First-principles data

Q: What does r²SCAN give for Ti<sub>3</sub>MoRh<sub>2</sub> [P4/mmm, #123]?
A: The plasma frequency is 3.70 eV, the rms Fermi velocity is 3.57 ×10⁵ m/s, the resistivity times mean free path is 13.9 ×10⁻¹⁶ Ω m², the lowest plasma frequency is 3.09 eV, the highest plasma frequency is 3.97 eV and the resistivity times mean free path along best axis is 11.9 ×10⁻¹⁶ Ω m².

Task: estimate the r²SCAN result for YIrGe [Pnma, #62].
Answer: absorption of a small sphere in water (400 to 700 nm) 12 μm²/μm³ and absorption of a small sphere in water (700 to 1350 nm) 5.5 μm²/μm³

Task: estimate the r²SCAN+rVV10 result for C<sub>5</sub>H<sub>11</sub>N [P2<sub>1</sub>/c, #14].
Answer: mean Bader basin volume (C) 8.1 Å³, mean Bader basin volume (H) 6.7 Å³ and mean Bader basin volume (N) 12.5 Å³

Task: estimate the r²SCAN result for NiRuIrPt [P4mm, #99].
Answer: colour CIELAB (L*) 90, colour CIELAB (a*) 0.00, colour CIELAB (b*) 3 and colour CIELAB (C*) 3

Q: What does r²SCAN give for the (001) YIrO<sub>4</sub> surface [P2<sub>1</sub>/c, #14] (top layer O, then Y)?
A: The moment within spheres of topmost atoms (Ir) is 0.66 μB.

Task: estimate the PBEsol+D3(BJ) result for Ge<sub>2</sub>SiN<sub>4</sub> [Imma, #74].
Answer: theoretical band gap 2.4 eV

Q: What does r²SCAN give for the (11-20) FeCo<sub>4</sub>Ni surface [P3m1, #156] (3.7 Å thick layer) (remark: doubtful: the cells may differ in a second way, such as a distortion that only some of them made, so their differences needn't come from the stated change)?
A: The surface energy is 2.5 J/m².

Task: estimate the r²SCAN result for Zr<sub>4</sub>FePt [P4/mcc, #124].
Answer: states at the Fermi level per eV per atom of its element (Zr 4d) 1.30, states at the Fermi level per eV per atom of its element (Fe 3d) 0.91 and states at the Fermi level per eV per atom of its element (Pt 5d) 0.25